We ran r2SCANh on orthorhombic Zn3P4S in Pna21 and found that its net magnetization is 0.00 Bohr magnetons per atom.
When U2Mn3Si5 in P4/mnc is calculated with r2SCAN meta-GGA, the net magnetization is 0.00 Bohr magnetons per atom.
We ran r2SCAN meta-GGA on orthorhombic YSn in Cmcm and found that its net magnetization is 0.00 Bohr magnetons per atom.
We ran r2SCAN meta-GGA on monoclinic Dy8Si8O27 in P2/m (remark: 4f moments left out) and found that its net magnetization is 0.00 Bohr magnetons per atom.
We ran r2SCAN meta-GGA on tetragonal Zr2N in P42/mnm and found that its net magnetization is 0.00 Bohr magnetons per atom.
We ran r2SCAN+rVV10 on tetragonal BaSc2P2 in I4/mmm and found that its net magnetization is 0.00 Bohr magnetons per atom.
When monoclinic Mn16Ge3SbTe8 in C2/m is calculated with r2SCAN meta-GGA, the net magnetization is 0.00 Bohr magnetons per atom.
When CuGeTeO6 in C2/c is calculated with r2SCAN+U, the net magnetization is 0.00 Bohr magnetons per atom.
When rhombohedral LaCo6Ga12 in R-3m is calculated with r2SCAN meta-GGA, the net magnetization is 0.00 Bohr magnetons per atom.
We ran r2SCAN meta-GGA on tetragonal Ti2PtAl in P4/mmm and found that its net magnetization is 0.00 Bohr magnetons per atom.
When monoclinic Mg2Sc2MoWO8 in C2/m (at 10 GPa) is calculated with DFT (PBEsol) (remark: not the ground state), the net magnetization is 0.01 Bohr magnetons per atom.
When rhombohedral Rb6BaPb8O12 in R3 is calculated with r2SCAN meta-GGA, the net magnetization is 0.00 Bohr magnetons per atom.